DFT results

Q: What does DFT-PBEsol give for K<sub>2</sub>Zn<sub>2</sub>ScInCl<sub>12</sub> [C2, No. 5]?
A: The cell volume is 983.3 Å³ and the number of atoms in the cell is 36.

Q: What does LAK give for NiAl<sub>4</sub>Ga [P4/mmm, No. 123]?
A: The volume of the conventional unit cell is 100.4 Å³ and the number of formula units Z is 1.

Q: What does DFT-r2SCAN give for rock-salt MgSe [Fm-3m, No. 225]?
A: The conventional cell volume is 163.1 Å³ and the number of atoms in the cell is 8.

Q: What does PET-OMAD-S (machine-learned potential) give for Au<sub>2</sub>Sn [I4/mmm, No. 139]?
A: The volume of the conventional unit cell (6 atoms) is 115.8 Å³ and the volume per atom is 19.31 Å³.

Task: estimate the r2SCAN+U result for LaPuO<sub>5</sub> [C2/c, No. 15].
Answer: cell volume 471.0 Å³, number of atoms in the cell 28 and volume per atom 16.82 Å³

Q: What does vdW-DF2 give for NaLiBe<sub>2</sub>P<sub>2</sub> [P-3m1, No. 164]?
A: The volume of the unit cell (6 atoms) is 97.10 Å³.

Q: What does MS2 give for MnCo3Ga4 [P4/mmm] (remark: doubtful)?
A: The cell volume V is 96.06 Å³ and the number of formula units Z is 1.

Task: estimate the DFT-PBE result for LaCo<sub>4</sub>P<sub>12</sub> [Im-3, No. 204].
Answer: unit cell volume 478.7 Å³ and number of formula units Z 2

Task: estimate the DFT-PBEsol result for CaScSb [I4/mmm, No. 139].
Answer: unit cell volume (Z = 4) 319.0 Å³ and volume per atom 26.59 Å³

Q: What does DFT-r2SCAN give for CsRbNbF<sub>6</sub> [P-31c, No. 163]?
A: The volume of the unit cell is 380.2 Å³ and the number of formula units Z is 2.

Q: What does DFT-r2SCAN give for GdPd3 [Pm-3m]?
A: The unit-cell volume (4 atoms) is 69.68 Å³ and the volume per atom is 17.42 Å³.

Q: What does r2SCAN+rVV10 give for CsCl-type CoSi [Pm-3m]?
A: The unit-cell volume is 20.97 Å³ and the number of atoms in the cell is 2.

Q: What does DFT-r2SCAN give for Ta6Cr5Ru [Immm]?
A: The volume of the unit cell is 358.8 Å³, the number of formula units Z is 2 and the volume per atom is 14.95 Å³.

Q: What does DFT-r2SCAN give for LaYCu2Si2 [P-3m1]?
A: The unit cell volume is 119.7 Å³, the number of formula units Z is 1 and the volume per atom is 19.96 Å³.

Task: estimate the DFT-HSE06 result for K<sub>4</sub>Nb<sub>2</sub>S<sub>11</sub> [Pca2<sub>1</sub>, No. 29].
Answer: unit cell volume (Z = 4) 1853 Å³

Q: What does AM05+SOC give for NbCd<sub>2</sub> [P6/mmm, No. 191]?
A: The unit cell volume (3 atoms) is 56.93 Å³.

Task: estimate the DFT-PBE result for Y<sub>5</sub>Al<sub>3</sub>O<sub>12</sub> [P-1, No. 2].
Answer: volume of the unit cell 229.7 Å³ and number of formula units Z 1

Task: estimate the N12 result for W<sub>2</sub>AlC [P6<sub>3</sub>/mmc, No. 194].
Answer: volume of the conventional unit cell (8 atoms) 104.1 Å³ and volume per atom 13.01 Å³

Task: estimate the DFT-r2SCAN result for Sr<sub>2</sub>CaPd [Cmcm, No. 63].
Answer: volume of the conventional unit cell (16 atoms) 592.5 Å³

Q: What does DFT-PBEsol give for Cs<sub>2</sub>Na<sub>2</sub>HgP<sub>2</sub> [R-3m, No. 166]?
A: The unit cell volume (hexagonal axes, 21 atoms) is 729.2 Å³ and the volume per atom is 34.72 Å³.

Q: What does MEAM (force field) give for L10 FePd?
A: The unit cell volume is 27.30 Å³ and the number of formula units Z is 1.

Task: estimate the optB88-vdW result for Pt.
Answer: cell volume 63.10 Å³ and number of atoms in the cell 4

Q: What does DFT-PBEsol give for Pd2CoSb [Fm-3m]?
A: The unit cell volume (16 atoms) is 241.9 Å³ and the volume per atom is 15.12 Å³.

Q: What does DFT-r2SCAN give for KNa3FeH6 [R-3m]?
A: The unit cell volume (hexagonal axes) is 468.3 Å³, the number of atoms in the cell is 33 and the volume per atom is 14.19 Å³.

Q: What does LAK give for ordered AlAs<sub>0.5</sub>P<sub>0.5</sub> [P-4m2, No. 115]?
A: The unit-cell volume is 88.38 Å³ and the number of atoms in the cell is 4.

Task: estimate the SCAN+rVV10 result for PbHgS<sub>2</sub> [Amm2, No. 38].
Answer: volume of the unit cell (8 atoms) 194.3 Å³

Q: What does PET-OMat-S (machine-learned potential) give for Cd5Hg2Te7 [R3m]?
A: The unit-cell volume (hexagonal axes) is 1535 Å³ and the number of atoms in the cell is 42.

Q: What does DFT-PBE give for Ni<sub>6</sub>Ga<sub>2</sub>B [Fm-3m, No. 225]?
A: The unit cell volume is 400.7 Å³ and the number of formula units Z is 4.

Task: estimate the PBE+D3(BJ) result for Mo<sub>2</sub>S<sub>3</sub>Se [P2<sub>1</sub>/m, No. 11].
Answer: cell volume 214.9 Å³, number of formula units Z 2 and volume per atom 17.91 Å³

Task: estimate the DFT-r2SCAN result for ThFe5P3 [Pnma].
Answer: volume of the unit cell 495.7 Å³, number of atoms in the cell 36 and volume per atom 13.77 Å³

Q: What does DFT-HSE06 give for CaSn4S5 [Immm]?
A: The cell volume (Z = 2) is 489.1 Å³.

Task: estimate the r2SCAN+rVV10 result for ScVO<sub>4</sub> [Cmcm, No. 63].
Answer: unit cell volume (24 atoms) 307.4 Å³